Calculated properties

## HfTi2S6 [P-31m]
r2SCAN+rVV10 results
shear modulus: 28.8 GPa
Young's modulus: 70.0 GPa
Poisson ratio: 0.21
density: 4.23 g/cm³
hydrostatic bulk modulus: 31.9 GPa
universal anisotropy index: 4.6

## Sc3TaRu4 [I4/mmm]
r2SCAN meta-GGA results
shear modulus: 88 GPa
Young's modulus: 226 GPa

## Ru5GaGe4 [P4/mmm, #123]
r2SCAN meta-GGA results
shear modulus: 66.0 GPa
Young's modulus: 181 GPa
Poisson ratio: 0.37
density: 10.6 g/cm³
hydrostatic bulk modulus: 232 GPa
universal anisotropy index: 2.8

## Ba2Zn2GeSi [P4mm]
r2SCAN meta-GGA results
shear modulus: 24.6 GPa
Young's modulus: 59.5 GPa
Poisson ratio: 0.21
density: 5.37 g/cm³
hydrostatic bulk modulus: 33.1 GPa
universal anisotropy index: 0.77

## Ta6VMo5 [Immm, #71]
r2SCAN meta-GGA results
shear modulus: 86.4 GPa
Young's modulus: 230 GPa
Poisson ratio: 0.33
density: 13.5 g/cm³
hydrostatic bulk modulus: 227 GPa
universal anisotropy index: 0.30

## TaPt3 [P2_1/m, #11]
r2SCAN meta-GGA results
shear modulus: 111 GPa
Young's modulus: 294 GPa
Poisson ratio: 0.33
density: 20.4 g/cm³
hydrostatic bulk modulus: 285 GPa
universal anisotropy index: 0.29

## MgAu [I4_1/amd, #141]
r2SCAN meta-GGA results
shear modulus: 30 GPa
Young's modulus: 81 GPa

## Li2SiTeO6 [R3, #146]
r2SCAN meta-GGA results
shear modulus: 47 GPa
Young's modulus: 122 GPa

## Mn3Rh4Ge [R-3m]
r2SCAN meta-GGA results
shear modulus: 80 GPa
Young's modulus: 207 GPa

## Ba3Sr4O7 [Immm]
r2SCAN meta-GGA results
shear modulus: 46.1 GPa
Young's modulus: 116 GPa
Poisson ratio: 0.26
density: 5.46 g/cm³
hydrostatic bulk modulus: 82.5 GPa
universal anisotropy index: 0.03

## YbZnPb [P63mc]
r2SCAN meta-GGA results
shear modulus: 33.7 GPa
Young's modulus: 83.0 GPa
Poisson ratio: 0.23
density: 10.3 g/cm³
hydrostatic bulk modulus: 50.6 GPa
universal anisotropy index: 0.39

## LiCrO2 [C2/c, #15]
r2SCAN+U results
shear modulus: 113 GPa
Young's modulus: 273 GPa

## Gd2Co3Zn14 [R-3m, #166]
r2SCAN meta-GGA results
shear modulus: 55.8 GPa
Young's modulus: 141 GPa
Poisson ratio: 0.27
density: 8.21 g/cm³
hydrostatic bulk modulus: 101 GPa
universal anisotropy index: 0.14

## 12R-PbI2
r2SCAN+rVV10 results
shear modulus: 6.8 GPa
Young's modulus: 17.6 GPa
Poisson ratio: 0.29
density: 6.01 g/cm³
hydrostatic bulk modulus: 14.1 GPa
universal anisotropy index: 0.40
observed: PbI2 (CdI2 type, P-3m1): shear modulus = 6.59 GPa (298 K, Hill average of single-crystal elastic constants, Brillouin scattering), Poisson's ratio = 0.313 (298 K, Hill average from single-crystal constants, Brillouin scattering), bulk modulus = 14.71 GPa (298 K, isothermal, Hill average of single-crystal elastic constants, Brillouin scattering); PbI2 (hexagonal, layered, P-3m1): density = 6.2 g/cm³

## NbIrCuAl [F-43m, #216]
r2SCAN meta-GGA results
shear modulus: 38.8 GPa
Young's modulus: 110 GPa
Poisson ratio: 0.41
density: 10.7 g/cm³
hydrostatic bulk modulus: 213 GPa
universal anisotropy index: 9.8

## Sc4PtAu3 [Pmm2, #25]
r2SCAN meta-GGA results
shear modulus: 19.5 GPa
Young's modulus: 55.2 GPa
Poisson ratio: 0.42
density: 10.2 g/cm³
hydrostatic bulk modulus: 109 GPa
universal anisotropy index: 20